crystal, method, remark, phonon contribution to the entropy at 300 K [k_B per atom], ZPE [meV/atom]
amorphous Cu0.75Zr0.25, r2SCAN, a learned potential made the glass; some cells are partly ordered, 4.26, 28.8